First-principles data

- CoC8O4F4·4H2O (P-1), (1-10) surface, ending in H over OH, half a plane of O, H and F: r2SCAN+U+rVV10 surface formation energy 0.25 J/m²